pseudowollastonite (monocalcium silicate) in C2/c, no. 15, (010)-oriented surface, terminated by 2 O, with 2 Si, 4 O, 4 Ca, 4 O, 2 Si, 2 O and Ca4Si2O10 beneath, from the bulk band edges; DFT (r2SCAN); surface electron affinity: 1.15 eV
Ag3Ga2AlSe6 (105) in I-4, no. 82, Ag-terminated, with Se, Ag, AlSe, Se, GaSe, Ag, Se, Ag and AlSe beneath, from the bulk band edges; DFT (r2SCAN); surface electron affinity: 4.54 eV
Y2GeAs in Cmcm, (001) surface, 4.0 Å film; DFT (PBEsol); surface electron affinity: 2.78 eV
CdGeAsP (010) in Cc, no. 9, P-terminated, with Ge beneath, from the bulk band edges; hybrid DFT (HSE06); surface electron affinity: 4.30 eV
lanthanum tantalum oxynitride (110) in Fmmm, no. 69, ON-terminated, with La2Ta2N2 beneath, from the bulk band edges; DFT (r2SCAN); surface electron affinity: 3.70 eV
HgGa4Sb4Te (0001) in R3m, no. 160, terminated by a half-occupied layer of Hg, with Te beneath, from the bulk band edges; r²SCAN+rVV10; surface electron affinity: 4.44 eV
C6H2Cl3OTl (20-1) in C2/c, no. 15, terminated by HCl (out of TlHOCl), with C, C, Cl (out of HCl), C, C, H (out of HCl), C, C, TlO (out of TlHOCl) and Cl beneath, from the bulk band edges; hybrid DFT (HSE06); surface electron affinity: 2.52 eV
Be4Te3Se in P-4m2, (001) surface, ending in half a plane of Be over Se, from the bulk band edges; DFT (r2SCAN); surface electron affinity: 3.11 eV
KGeF3 (100) in P2_1/m, no. 11, 13.5 Å film; DFT (PBEsol); surface electron affinity: 1.79 eV
Bi6GeSe10 (0001) in R-3m, no. 166, Se-terminated, with Bi, Se, Bi, Se, Se, Bi, Se and Ge beneath, from the bulk band edges; hybrid DFT (HSE06); surface electron affinity: 4.97 eV
Ag3PdF7 in Cm, (110) surface, ending in F over Ag, F and F, from the bulk band edges; DFT (r2SCAN); surface electron affinity: 5.70 eV
La2Fe2S5 (100) in Cmc2_1, no. 36, La2Fe2S5-terminated, with La2Fe2S5 beneath, from the bulk band edges; hybrid DFT (HSE06); surface electron affinity: 3.00 eV